First-principles data

compound	space group	theory	remark	bulk modulus [GPa]
rhombohedral Cr1 Cu1 Se2	R3m	r²SCAN	-	83
SrCrO2	P4/mmm	PET-OMat-S (machine-learned potential)	not the ground state	105
V5Re4S	Cmcm	GGA-PBEsol	-	282
monoclinic C1 N4 Zr5	C2/m	r²SCAN	-	255
Sc5Ag4Cd	P4/mmm	MACE-MPA-0 (machine-learned potential)	-	70
MgHf3N4	Pm-3m	r²SCAN	-	260
orthorhombic Al2 Co3 Ti1	Cmmm	r²SCAN	-	173
cubic ordered Hf0.125Ti0.875N	Fm-3m	r²SCAN	-	291
orthorhombic Pt3 Rh3 Zr2	Pmmm	r²SCAN	-	238
La3Ru2Ga3	C2/m	r²SCAN	-	70
tetragonal La4 Sb1 Si2	I-42d	r²SCAN	-	53
rhombohedral Na1 O12 P3 Ti2	R-3c	r²SCAN	-	118
orthorhombic Al6 La4 O24 Si1 Sr4 W1	Cmmm	r²SCAN	-	195
LaIrPt	P-6m2	GGA-PBEsol	-	135
tetragonal Bi1 In2 Ni4 Sb1 Ti4	I-4	PET-OMat-S (machine-learned potential)	-	114
orthorhombic Cu3 Gd1 Mn1 Ni1	Amm2	r²SCAN	-	116
tetragonal Al1 Cl1 H4 Na2 O4	P4/nmm	r²SCAN	-	35
triclinic Ca8 Co7 La8 Nb8 O48 Pd1	P1	r2SCAN+U	-	154
tetragonal C1 Ge1 Sc2 Y1	P4/mmm	r²SCAN	-	102
monoclinic S1 Se2 Zr1	P21/m	r2SCAN+rVV10	-	41
triclinic C10H22O2Sn	P-1	r2SCAN+rVV10	-	10
tetragonal Al1 Au1 Ba1 Sn2	I4mm	r²SCAN	-	59
tetragonal Ho4 Sb3	I4/mmm	GGA-PBEsol	-	68
monoclinic Br3 Hg3 N1	Pm	AM05	-	27